LiAsSe₂ in No. 1
functional: r2SCAN
energy above hull: 12 meV/atom
cohesive energy: 3.00 eV/atom
density: 4.43 g/cm³

SrZrSi₂O₇ in No. 5
functional: r2SCAN
energy above hull: 30 meV/atom
cohesive energy: 6.66 eV/atom
density: 4.06 g/cm³

K₇O₂ICl₂ in No. 139
functional: r2SCAN+rVV10
energy above hull: 23 meV/atom
cohesive energy: 3.00 eV/atom
density: 2.41 g/cm³
formation energy with spin-orbit coupling: -1.641 eV/atom

GdHTe in No. 187
functional: r2SCAN
energy above hull: 0.0 meV/atom
cohesive energy: 4.21 eV/atom
density: 7.86 g/cm³
formation energy with spin-orbit coupling: -1.328 eV/atom

Rb2KAlCl6 in Fm-3m
functional: r2SCAN+rVV10
energy above hull: 24 meV/atom
cohesive energy: 3.57 eV/atom
density: 2.64 g/cm³

terbium copper tungsten oxide TbCuW₂O₈ in No. 2
functional: r2SCAN
remark: 4f levels left out
energy above hull: 22 meV/atom
density: 8.05 g/cm³
formation energy with spin-orbit coupling: -2.443 eV/atom

CsRbPb2F6 in Amm2
functional: r2SCAN
energy above hull: 16 meV/atom
cohesive energy: 3.93 eV/atom
density: 5.67 g/cm³
formation energy with spin-orbit coupling: -2.622 eV/atom

lanthanum yttrium chloride LaYCl₆ in No. 148
functional: r2SCAN+rVV10
energy above hull: 85 meV/atom
cohesive energy: 4.76 eV/atom
density: 3.12 g/cm³

potassium neodymium samarium oxide K₃NdSm₂O₆ in No. 12
functional: r2SCAN
remark: 4f levels left out
energy above hull: 1 meV/atom
density: 5.27 g/cm³

PdPtCl6 in C2/m
functional: r2SCAN+rVV10
energy above hull: 30 meV/atom
cohesive energy: 2.95 eV/atom
density: 4.76 g/cm³
formation energy with spin-orbit coupling: -0.656 eV/atom

rubidium beryllium manganese chloride RbBe₂MnCl₈ in No. 2
functional: r2SCAN+U+rVV10
energy above hull: 56 meV/atom
density: 2.73 g/cm³

cesium silver bismuth chloride CsAgBiCl₆ in No. 5
functional: r2SCAN+rVV10
energy above hull: 80 meV/atom
cohesive energy: 2.85 eV/atom
density: 3.51 g/cm³
formation energy with spin-orbit coupling: -1.203 eV/atom